With r2SCAN, we obtain for Ti5Co6Al (Immm) an elastic constant C11 of 302 GPa, an elastic constant C12 of 103 GPa, an elastic constant C13 of 95.2 GPa, an elastic constant C22 of 281 GPa, an elastic constant C23 of 108 GPa and an elastic constant C33 of 300 GPa.